Computed values

HSE predicts that a (101)-oriented FeIn(AsO<sub>4</sub>)<sub>2</sub> surface in I-4m2 (terminated by Fe over 2 O, from the bulk band edges) has a conduction band minimum below the vacuum level of 4.92 eV. HSE predicts that the (100) surface plane of urusovite (CuAlO(AsO<sub>4</sub>)) (terminated by Cu over O, from the bulk band edges) has a conduction band minimum below the vacuum level of 4.78 eV. r²SCAN gives a (100)-oriented Sr<sub>2</sub>Ru<sub>3</sub>O<sub>8</sub> surface in C2/m (terminated by Sr over 4 O, from the bulk band edges) (remark: The ionisation energy lies outside the usual range, so it may be wrong) a conduction band minimum below the vacuum level of 1.28 eV. r2SCAN+rVV10 predicts that a (001)-oriented CaBiS<sub>2</sub>F surface in P4/nmm (terminated by S over Bi, from the bulk band edges) has a conduction band minimum below the vacuum level of 4.25 eV. HSE gives a (110)-oriented VNbO<sub>4</sub> surface in C2/m (3.7 Å film) a conduction band minimum below the vacuum level of 3.70 eV. HSE predicts that the (110) surface of KLiZnP2O7 in Pmc21 (ending in half a plane of K over 2 O, from the bulk band edges) has a conduction band minimum below the vacuum level of 1.24 eV. PBEsol+SOC gives a (11-20)-oriented NaNdSe<sub>2</sub> surface in R-3m (4.2 Å film) a conduction band minimum below the vacuum level of 4.21 eV. HSE predicts that a (010)-oriented double perovskite NaLa<sub>2</sub>IrO<sub>6</sub> surface (terminated by O over O and La, from the bulk band edges) has a conduction band minimum below the vacuum level of 4.00 eV. r2SCAN+rVV10 gives the (001) surface of YPSe3S in P-1 (ending in Se over SeS, from the bulk band edges) a conduction band minimum below the vacuum level of 4.49 eV. HSE gives a (11-20)-oriented chromium(III) fluoride surface in R-3c (terminated by 2 F over F, from the bulk band edges) a conduction band minimum below the vacuum level of 4.91 eV. r²SCAN predicts that a (001)-oriented Mg<sub>2</sub>B<sub>24</sub>C surface in P-4n2 (terminated by half a layer of B over Mg, from the bulk band edges) has a conduction band minimum below the vacuum level of 2.35 eV. LDA gives the (100) surface of In3GaAlSb5 in Imm2 (9.0 Å film) a conduction band minimum below the vacuum level of 4.08 eV.